DFT results

[r2SCAN] Sc4SeS3 (Cmmm): 3d-projected local density of states at the Fermi level per eV per scandium atom = 0.81, 4p-projected local density of states at the Fermi level per eV per selenium atom = 0.074, 3p-projected local density of states at the Fermi level per eV per sulfur atom = 0.045
[r2SCAN] ZrTi3 (Cmcm): 4d-projected local density of states at the Fermi level per eV per zirconium atom = 0.57, 3d-projected local density of states at the Fermi level per eV per titanium atom = 0.85
[r2SCAN] LaNiPdGa (R3m): 5d-projected local density of states at the Fermi level per eV per lanthanum atom = 0.67, 4f-projected local density of states at the Fermi level per eV per lanthanum atom = 0.10, 3d-projected local density of states at the Fermi level per eV per nickel atom = 0.49, 4d-projected local density of states at the Fermi level per eV per palladium atom = 0.18, 4s-projected local density of states at the Fermi level per eV per gallium atom = 0.033, 4p-projected local density of states at the Fermi level per eV per gallium atom = 0.69
[r2SCAN] intermetallic MnRhCuAu (I-4m2): 3d-projected local density of states at the Fermi level per eV per manganese atom = 0.38, 4d-projected local density of states at the Fermi level per eV per rhodium atom = 0.89, 3d-projected local density of states at the Fermi level per eV per copper atom = 0.18, 5d-projected local density of states at the Fermi level per eV per gold atom = 0.12
[r2SCAN] intermetallic MnPdPt2 (P4/mmm): 3d-projected local density of states at the Fermi level per eV per manganese atom = 0.26, 4d-projected local density of states at the Fermi level per eV per palladium atom = 0.78, 5d-projected local density of states at the Fermi level per eV per platinum atom = 0.80
[r2SCAN] lithium rhodium hydride Li4RhH6 (R-3c): 4d-projected local density of states at the Fermi level per eV per rhodium atom = 0.72, 1s-projected local density of states at the Fermi level per eV per hydrogen atom = 0.12
[r2SCAN] intermetallic Nb8Pt (I4/mmm): 4d-projected local density of states at the Fermi level per eV per niobium atom = 0.73, 5d-projected local density of states at the Fermi level per eV per platinum atom = 0.21
[r2SCAN] intermetallic Ba6MgZn2 (Immm): 5d-projected local density of states at the Fermi level per eV per barium atom = 0.81, 3d-projected local density of states at the Fermi level per eV per zinc atom = 0.004
[r2SCAN] intermetallic Sr3Ga3Al2 (Cmcm): 4d-projected local density of states at the Fermi level per eV per strontium atom = 0.27, 4s-projected local density of states at the Fermi level per eV per gallium atom = 0.025, 4p-projected local density of states at the Fermi level per eV per gallium atom = 0.34, 3p-projected local density of states at the Fermi level per eV per aluminum atom = 0.18
[r2SCAN] Pt5GeAs (P4/mmm): 5d-projected local density of states at the Fermi level per eV per platinum atom = 0.46, 4s-projected local density of states at the Fermi level per eV per germanium atom = 0.28, 4p-projected local density of states at the Fermi level per eV per germanium atom = 0.44, 4s-projected local density of states at the Fermi level per eV per arsenic atom = 0.29, 4p-projected local density of states at the Fermi level per eV per arsenic atom = 0.17
[r2SCAN] intermetallic FeCu5Ga2 (P4/mmm): 3d-projected local density of states at the Fermi level per eV per iron atom = 1.30, 3d-projected local density of states at the Fermi level per eV per copper atom = 0.097, 4s-projected local density of states at the Fermi level per eV per gallium atom = 0.055, 4p-projected local density of states at the Fermi level per eV per gallium atom = 0.30
[r2SCAN] intermetallic MgCuZn3 (Cmcm): 3d-projected local density of states at the Fermi level per eV per copper atom = 0.073, 3d-projected local density of states at the Fermi level per eV per zinc atom = 0.006
[r2SCAN] La5Ni2Al (I4/mcm): 5d-projected local density of states at the Fermi level per eV per lanthanum atom = 0.83, 4f-projected local density of states at the Fermi level per eV per lanthanum atom = 0.087, 3d-projected local density of states at the Fermi level per eV per nickel atom = 0.29, 3p-projected local density of states at the Fermi level per eV per aluminum atom = 0.53
[r2SCAN] calcium indium germanide CaIn2Ge2 (P-3m1): 3d-projected local density of states at the Fermi level per eV per calcium atom = 0.042, 5s-projected local density of states at the Fermi level per eV per indium atom = 0.042, 5p-projected local density of states at the Fermi level per eV per indium atom = 0.032, 4s-projected local density of states at the Fermi level per eV per germanium atom = 0.013, 4p-projected local density of states at the Fermi level per eV per germanium atom = 0.10
[r2SCAN+rVV10] iridium(IV) sulfide (P-1): 5d-projected local density of states at the Fermi level per eV per iridium atom = 0.033, 3p-projected local density of states at the Fermi level per eV per sulfur atom = 0.017
[r2SCAN+rVV10] strontium indium bismuth nitride Sr2InBiN (P4/mmm): 4d-projected local density of states at the Fermi level per eV per strontium atom = 0.057, 5s-projected local density of states at the Fermi level per eV per indium atom = 0.15, 5p-projected local density of states at the Fermi level per eV per indium atom = 0.13, 6s-projected local density of states at the Fermi level per eV per bismuth atom = 0.014, 6p-projected local density of states at the Fermi level per eV per bismuth atom = 0.12, 2p-projected local density of states at the Fermi level per eV per nitrogen atom = 0.14
[r2SCAN] intermetallic Hf2PdCu3Al2 (P-4m2): 5d-projected local density of states at the Fermi level per eV per hafnium atom = 0.42, 4d-projected local density of states at the Fermi level per eV per palladium atom = 0.13, 3d-projected local density of states at the Fermi level per eV per copper atom = 0.060, 3p-projected local density of states at the Fermi level per eV per aluminum atom = 0.18
[r2SCAN] Pd4ZnAl (Pnma): 4d-projected local density of states at the Fermi level per eV per palladium atom = 0.26, 3d-projected local density of states at the Fermi level per eV per zinc atom = 0.009, 3p-projected local density of states at the Fermi level per eV per aluminum atom = 0.32
[r2SCAN] intermetallic Mg2Zn17 (R-3m): 3d-projected local density of states at the Fermi level per eV per zinc atom = 0.007
[r2SCAN] intermetallic FeAl4 (C2/c): 3d-projected local density of states at the Fermi level per eV per iron atom = 0.68, 3p-projected local density of states at the Fermi level per eV per aluminum atom = 0.19
[r2SCAN] Mo2Cr4Ge3C3 (C2/c): 4d-projected local density of states at the Fermi level per eV per molybdenum atom = 0.87, 3d-projected local density of states at the Fermi level per eV per chromium atom = 0.91, 4s-projected local density of states at the Fermi level per eV per germanium atom = 0.031, 4p-projected local density of states at the Fermi level per eV per germanium atom = 0.24, 2p-projected local density of states at the Fermi level per eV per carbon atom = 0.12
[r2SCAN+rVV10] platinum iridium telluride Pt2IrTe6 (P-31m): 5d-projected local density of states at the Fermi level per eV per platinum atom = 0.077, 5d-projected local density of states at the Fermi level per eV per iridium atom = 0.12, 5s-projected local density of states at the Fermi level per eV per tellurium atom = 0.008, 5p-projected local density of states at the Fermi level per eV per tellurium atom = 0.19
[r2SCAN] Zr4GaC2P (P-6m2): 4d-projected local density of states at the Fermi level per eV per zirconium atom = 0.54, 4s-projected local density of states at the Fermi level per eV per gallium atom = 0.019, 4p-projected local density of states at the Fermi level per eV per gallium atom = 0.22, 2p-projected local density of states at the Fermi level per eV per carbon atom = 0.060, 3p-projected local density of states at the Fermi level per eV per phosphorus atom = 0.13
[r2SCAN] IrSi4P4 (P1): 5d-projected local density of states at the Fermi level per eV per iridium atom = 0.52, 3p-projected local density of states at the Fermi level per eV per silicon atom = 0.25, 3p-projected local density of states at the Fermi level per eV per phosphorus atom = 0.16